Calculated properties

| Compound | Method | Frequency of the softest optical mode at the Brillouin-zone center [cm-1] |
|---|---|---|
| double perovskite MnNiLu₂O₆ | r²SCAN+U | 77 |